Calculated properties

LaPdZnGe2 (I-4m2); PET-OMAD-S (machine-learned potential); cell volume 188.3 Å³; number of formula units Z 2